First-principles data

We ran r2SCAN meta-GGA on V5Mo [Cmmm, No. 65] and found that its mean Bader charge (V) is 0.20 e and its mean Bader charge (Mo) is -0.98 e.
We ran r2SCAN+rVV10 on Cs3Sc3PaSe8 [R-3m, No. 166] and found that its mean Bader charge (Cs) is 0.79 e, its mean Bader charge (Sc) is 1.82 e, its mean Bader charge (Pa) is 2.09 e and its mean Bader charge (Se) is -1.24 e.
We ran r2SCAN meta-GGA on cubic Laves phase HfW2 and found that its mean Bader charge (Hf) is 1.54 e and its mean Bader charge (W) is -0.77 e.
We ran r2SCAN+U on K2MnNb6Cl18 [R-3, No. 148] and found that its mean Bader charge (K) is 0.90 e, its mean Bader charge (Mn) is 1.49 e, its mean Bader charge (Nb) is 1.39 e and its mean Bader charge (Cl) is -0.65 e.
We ran r2SCAN meta-GGA on Tl2CuAsO4 [P21/c] and found that its mean Bader charge (Tl) is 0.74 e, its mean Bader charge (Cu) is 0.67 e, its mean Bader charge (As) is 2.75 e and its mean Bader charge (O) is -1.22 e.
When Hf2CN [R-3m, No. 166] is calculated with r2SCAN meta-GGA, the mean Bader charge (Hf) is 2.08 e, the mean Bader charge (C) is -2.22 e and the mean Bader charge (N) is -1.94 e.
We ran r2SCAN+U on MnTi2O4 [I41/a, No. 88] and found that its mean Bader charge (Mn) is 1.50 e, its mean Bader charge (Ti) is 2.03 e and its mean Bader charge (O) is -1.39 e.
When CaAsS3 [P21/c, No. 14] is calculated with r2SCAN meta-GGA, the mean Bader charge (Ca) is 1.58 e, the mean Bader charge (As) is 0.93 e and the mean Bader charge (S) is -0.83 e.
We ran r2SCAN meta-GGA on TiRhPdSn [I-4m2, No. 119] and found that its mean Bader charge (Ti) is 1.44 e, its mean Bader charge (Rh) is -0.93 e, its mean Bader charge (Pd) is -0.75 e and its mean Bader charge (Sn) is 0.25 e.
We ran r2SCAN meta-GGA on SrSi(PO4)2 [C2/m, No. 12] and found that its mean Bader charge (Sr) is 1.72 e, its mean Bader charge (Si) is 3.38 e, its mean Bader charge (P) is 3.91 e and its mean Bader charge (O) is -1.62 e.
We ran r2SCAN meta-GGA on Sr5Co2N4 [P4/ncc, No. 130] and found that its mean Bader charge (Sr) is 1.40 e, its mean Bader charge (Co) is 0.02 e and its mean Bader charge (N) is -1.76 e.
We ran r2SCAN+rVV10 on C10H10Ag3N3O12S2 [Pc, No. 7] and found that its mean Bader charge (Ag) is 0.75 e, its mean Bader charge (C) is 0.34 e, its mean Bader charge (O) is -1.15 e, its mean Bader charge (N) is -0.61 e, its mean Bader charge (H) is 0.32 e and its mean Bader charge (S) is 3.40 e.
When ErCuSi [P63/mmc, No. 194] is calculated with r2SCAN meta-GGA, the mean Bader charge (Er) is 1.65 e, the mean Bader charge (Cu) is -0.62 e and the mean Bader charge (Si) is -1.03 e.
When MgPdAu6 [P-6m2, No. 187] is calculated with r2SCAN meta-GGA, the mean Bader charge (Mg) is 1.65 e, the mean Bader charge (Pd) is 0.08 e and the mean Bader charge (Au) is -0.29 e.
When ScMnCoP2 [I-4m2, No. 119] is calculated with r2SCAN meta-GGA, the mean Bader charge (Sc) is 1.62 e, the mean Bader charge (Mn) is 0.26 e, the mean Bader charge (Co) is -0.14 e and the mean Bader charge (P) is -0.87 e.
We ran r2SCAN meta-GGA on Lu3TaO7 [Pnma, No. 62] and found that its mean Bader charge (Lu) is 2.23 e, its mean Bader charge (Ta) is 3.02 e and its mean Bader charge (O) is -1.39 e.
We ran r2SCAN meta-GGA on CaGdO2 [R-3m, No. 166] and found that its mean Bader charge (Ca) is 1.45 e, its mean Bader charge (Gd) is 1.60 e and its mean Bader charge (O) is -1.52 e.
When ScPtGa4 [Cmcm] is calculated with r2SCAN meta-GGA, the mean Bader charge (Sc) is 1.56 e, the mean Bader charge (Pt) is -1.64 e and the mean Bader charge (Ga) is 0.02 e.
We ran r2SCAN meta-GGA on Zr6ON [P-31c, No. 163] and found that its mean Bader charge (Zr) is 0.58 e, its mean Bader charge (O) is -1.51 e and its mean Bader charge (N) is -1.96 e.
We ran r2SCAN+U on Fe5Ti3O12 [P1, No. 1] and found that its mean Bader charge (Fe) is 1.66 e, its mean Bader charge (Ti) is 2.36 e and its mean Bader charge (O) is -1.28 e.
When Ba2Rh5B4 [Fmmm, No. 69] is calculated with r2SCAN meta-GGA, the mean Bader charge (Ba) is 1.24 e, the mean Bader charge (Rh) is -0.38 e and the mean Bader charge (B) is -0.15 e.
We ran r2SCAN meta-GGA on BaPdO2 [Cmcm, No. 63] and found that its mean Bader charge (Ba) is 1.58 e, its mean Bader charge (Pd) is 0.67 e and its mean Bader charge (O) is -1.12 e.
We ran r2SCAN meta-GGA on HfZrCSb [P63mc] and found that its mean Bader charge (Hf) is 1.71 e, its mean Bader charge (Zr) is 1.63 e, its mean Bader charge (C) is -2.24 e and its mean Bader charge (Sb) is -1.10 e.
When La2Mg3Co2Al [Cm, No. 8] is calculated with r2SCAN meta-GGA, the mean Bader charge (La) is 0.94 e, the mean Bader charge (Mg) is 1.10 e, the mean Bader charge (Co) is -2.53 e and the mean Bader charge (Al) is -0.13 e.